According to EAM (force field), ordered W₀.₆Mo₀.₄ (I4/mmm) has a unit cell volume of 158.3 Å³ and a number of atoms in the cell of 10.